BaCuScSeS2 (Cmcm) | r²SCAN | hole mass (along a): 0.38 m_e | hole mass (along c): 0.97 m_e | hole mass (along b): 3.1 m_e